DFT results

## Bi₂OSe₂ in P4/nmm, No. 129
r²SCAN + SOC results
remark: The undoped crystal's own electrons and holes change the coefficient by 10 μV/K or more up to 10¹⁹ per cm³ at 600 K and up to 10²⁰ at 900 K, and the second set's often at heavier doping and lower temperature too. Those values, of which some even have their sign reversed, hang on the gap, and on giving electrons and holes the same relaxation time. r2SCAN usually makes a gap too narrow. HSE06 gives these bands a gap of 0.48 eV
Seebeck coefficient S of the undoped material at 300 K: -191 μV/K
Seebeck coefficient S of the undoped material at 600 K: -118 μV/K
Seebeck coefficient S of the undoped material at 900 K: -89 μV/K

## LaSeCl in Pnma, No. 62, (101) face, Cl termination above La, from the bulk band edges
HSE results
surface EA: 3.94 eV